LaIr2Ge2 in I4/mmm by DFT (r2SCAN) -> E_hull 10 meV per atom, E_coh 6.05 eV per atom, electronic density of states at the Fermi level N(EF) 0.31 per eV per atom, Sommerfeld constant without mass enhancement 3.65 mJ/(mol K²), D_calc 11.86 g/cm3, energy of formation including the spin-orbit interaction -0.843 eV per atom
Ru2AlAs in P4/mmm by DFT (r2SCAN) -> E_hull 123 meV per atom, E_coh 5.17 eV per atom, electronic density of states at the Fermi level N(EF) 0.24 per eV per atom, Sommerfeld constant without mass enhancement 2.28 mJ/(mol K²), D_calc 9.37 g/cm3